DFT results

rev-vdW-DF2 predicts that SnCdO2 [P4mm] has a unit cell volume (Z = 1) of 69.62 Å³.
GGA-PBEsol gives Ir2CoNiAl4 [P4/mmm] a unit cell volume (Z = 1) of 100.9 Å³.
r²SCAN gives NaPdNp2Se4 [Cmcm] a unit cell volume of 821.8 Å³ and a number of atoms in the cell of 32.
DFT-LDA predicts that InBAsSb [Pmm2] has a unit cell volume of 88.50 Å³ and a number of atoms in the cell of 4.
MACE-MPA-0 (machine-learned potential) gives SnTiBa2O6 [Amm2] a unit cell volume (Z = 2) of 281.6 Å³.
r²SCAN gives RuCr4 [I4/m] a unit cell volume of 118.3 Å³ and a number of atoms in the cell of 10.
HSE12 predicts that Ga7Hg [Fm-3m] has a unit cell volume (32 atoms) of 615.5 Å³.
GGA-PBEsol gives Ag8As [I4/mmm] a unit cell volume of 302.8 Å³, a number of atoms in the cell of 18 and a volume per atom of 16.82 Å³.
r2SCAN+rVV10 gives SrCsSbSe4 [P2_1/m] a unit cell volume (14 atoms) of 484.7 Å³ and a volume per atom of 34.62 Å³.
PET-OMat-S (machine-learned potential) gives bismuth tantalate [Pbcn] a unit cell volume of 351.0 Å³ and a number of atoms in the cell of 24.
GGA-PBE predicts that Ir2ZnB2 [I4/mmm] has a unit cell volume of 113.7 Å³ and a number of formula units Z of 2.
GGA-PBEsol gives Co2Si3 [P-3m1] a unit cell volume of 58.03 Å³, a number of formula units Z of 1 and a volume per atom of 11.61 Å³.
AM05 gives CaSr2BaSe4 [P2/m] a unit cell volume of 244.5 Å³ and a number of formula units Z of 1.
GAM gives Al6Cu2RuPt [P3m1] a unit cell volume (10 atoms) of 155.0 Å³.
HSE predicts that PtPbF6 [R-3] has a unit cell volume (hexagonal axes, Z = 3) of 329.8 Å³.
r²SCAN gives ZrHf2Pb3O9 [P4/mmm] a unit cell volume (15 atoms) of 211.8 Å³.
HSE gives LuBaO6I [P312] a unit cell volume (9 atoms) of 149.0 Å³.
MACE-MPA-0 (machine-learned potential) gives CdCa4 [P-1] a unit cell volume (Z = 1) of 184.0 Å³ and a volume per atom of 36.79 Å³.
GGA-PBEsol predicts that cubic praseodymium dihydride has a unit cell volume (12 atoms) of 166.4 Å³.
PET-OMat-S (machine-learned potential) predicts that Sn2GePb7 [Imm2] has a unit cell volume of 798.6 Å³ and a number of formula units Z of 2.
SevenNet-l3i5 (machine-learned potential) predicts that Ga4Co3Pt [R3] has a unit cell volume (hexagonal axes, 24 atoms) of 317.7 Å³ and a volume per atom of 13.24 Å³.
HSEsol predicts that Cu2CaSiS4 [I-42m] has a unit cell volume (Z = 2) of 308.3 Å³.
r2SCAN+rVV10 predicts that Sn3SbAs [C2/m] has a unit cell volume (20 atoms) of 529.4 Å³.
PET-OMat-S (machine-learned potential) gives Cd7Al5Mn2 [C2] a unit cell volume of 532.6 Å³, a number of formula units Z of 2 and a volume per atom of 19.02 Å³.